First-principles data

Crystal & Symmetry & System & Functional & Result \\
\hline
Ba$_{8}$Pd$_{5}$Au & I$\bar{4}$, #82 & - & r²SCAN & average volume per atom 34.2 A^3/atom \\
Zr3TaSe7Te & Cm & sheet, 2 layers & rVV10 & cleaving energy 0.43 J/m2 \\
Sr$_{2}$BiInTe$_{5}$ & Cmc2$_{1}$, #36 & - & r2SCAN+rVV10 & minimum indium–tellurium bond distance d$_{min}$ 2.74 Å; minimum bismuth–tellurium bond distance d$_{min}$ 2.96 Å; minimum strontium–tellurium bond distance d$_{min}$ 3.38 Å \\
Y3Mg9Ag2 & Immm & - & r²SCAN & number of interstitial electrons per formula unit 0.73 \\